Calculated properties

## Li2CoC2O6 in P2_1/c
r2SCAN+U results
unit-cell volume (22 atoms): 212.5 Å³
volume per atom: 9.660 Å³

## PbBi3Sb6 in R3m
r2SCAN+rVV10 results
unit cell volume (hexagonal axes): 973.2 Å³
number of atoms in the cell: 30
volume per atom: 32.44 Å³

## SnMgS2 in P-6m2
DFT (LDA) results
conventional cell volume: 223.5 Å³
number of formula units Z: 2
volume per atom: 27.94 Å³

## AuSr2P in Fm-3m
PBEsol+D3 results
unit-cell volume: 399.7 Å³
number of atoms in the cell: 16

## NbLuSe4 in P2/c
PET-MAD-S 1.6 (machine-learned potential) results
unit cell volume (Z = 2): 292.6 Å³

## MnMg2Ba2F10 in C2/m
r2SCAN+U results
volume of the conventional unit cell: 825.6 Å³
number of atoms in the cell: 60

## Pt3Ni2Mn in P4/mmm
DFT-r2SCAN results
conventional cell volume: 163.4 Å³
number of atoms in the cell: 12
volume per atom: 13.62 Å³

## Zr3TlN in Pm-3m
DFT-r2SCAN results
unit cell volume: 91.80 Å³
number of atoms in the cell: 5
volume per atom: 18.36 Å³

## Pd2LaGe2 in I4/mmm
PET-OMAD-S (machine-learned potential) results
cell volume: 188.9 Å³
number of formula units Z: 2

## Al4TeSe2S in P3m1
PBE+D3(BJ) results
conventional cell volume: 201.1 Å³
number of atoms in the cell: 8

## TaAg3Se4 in P-43m
r2SCAN+rVV10 results
cell volume V: 232.8 Å³
number of atoms in the cell: 8

## Co9Zr2La in R-3m
DFT-r2SCAN results
unit cell volume (hexagonal axes, 36 atoms): 510.8 Å³
volume per atom: 14.19 Å³

## Ga2SrN2 in R-3m
DFT-r2SCAN results
unit cell volume (hexagonal axes, Z = 3): 215.5 Å³

## Sc3GeC in Pm-3m
DFT-r2SCAN results
cell volume (Z = 1): 87.15 Å³

## Mo2TaC2 in Cmcm
DFT-r2SCAN results
unit cell volume (Z = 4): 240.4 Å³
volume per atom: 12.02 Å³

## Pt2Ag3Fe4 in Imm2
EAM (force field) results
unit cell volume (18 atoms): 249.2 Å³
volume per atom: 13.85 Å³

## Rh2OsReHf4 in P4/mmm
DFT-r2SCAN results
unit cell volume: 136.9 Å³
number of formula units Z: 1
volume per atom: 17.11 Å³

## InAl2As2Bi in Pm
PBEsol+D3 results
unit cell volume: 319.9 Å³
number of atoms in the cell: 12

## K8Bi3Ta5O24 in R3
DFT-HSE06 results
unit cell volume (hexagonal axes): 1925 Å³
number of formula units Z: 3

## Sb8Te3 in R-3m
r2SCAN+D4 results
unit cell volume (hexagonal axes, Z = 3): 1049 Å³

## Cd5Se4Te in R3m
DFT-HSE06 results
unit cell volume (hexagonal axes): 906.2 Å³
number of atoms in the cell: 30

## AlGa3Sb4 in R3m
DFT (LDA) results
conventional cell volume (hexagonal axes): 673.3 Å³
number of atoms in the cell: 24
volume per atom: 28.05 Å³

## Mo3V2Nb4 in P-3m1
PET-OMat-S (machine-learned potential) results
unit cell volume (9 atoms): 147.2 Å³

## YCaO2Cl in C2/m
DFT-HSE06 results
cell volume: 379.6 Å³
number of atoms in the cell: 20